r²SCAN run on BaSn(PO4)2 [No. 147] finished: highest phonon frequency ω_max = 1179 cm^-1, highest longitudinal-optic mode frequency at the Brillouin zone centre = 1179 cm^-1, DOS-weighted average phonon frequency ωav = 471 cm^-1, θD (from mean phonon frequency) = 903 K, largest phonon band gap = 339 cm^-1, zero-point energy correction = 87.6 meV per atom
r²SCAN+rVV10 run on Cd2TeSe [No. 115] finished: highest phonon frequency ω_max = 191 cm^-1, highest longitudinal-optic mode frequency at the Brillouin zone centre = 191 cm^-1, DOS-weighted average phonon frequency ωav = 112 cm^-1, θD (from mean phonon frequency) = 214 K, largest phonon band gap = 0 cm^-1, zero-point energy correction = 20.8 meV per atom; vs lab value: CdSe0.5Te0.5 (alloy, wurtzite, P63mc): zone-centre LO phonon 157 cm⁻¹ (single crystal, 300 K, CdTe-like mode, average of A1 and E1, far-infrared reflectivity)
r²SCAN run on CaIrO3 [No. 63] (remark: may be too low, without LO-TO splitting) finished: highest phonon frequency ω_max = 675 cm^-1
r²SCAN+rVV10 run on MgCd3Se4 [No. 215] finished: highest phonon frequency ω_max = 300 cm^-1, highest longitudinal-optic mode frequency at the Brillouin zone centre = 299 cm^-1, DOS-weighted average phonon frequency ωav = 141 cm^-1, θD (from mean phonon frequency) = 271 K, largest phonon band gap = 76 cm^-1, zero-point energy correction = 26.2 meV per atom